[DFT-PBEsol] tetragonal Cd₂TaTi (P4/mmm, No. 123): elastic constant C12 = 75.06 GPa, elastic constant C13 = 88.14 GPa, elastic constant C33 = 152.3 GPa, elastic constant C44 = 90.16 GPa, largest spin moment on one atom = 0.718 μB, Poisson's ratio (Hill average) = 0.316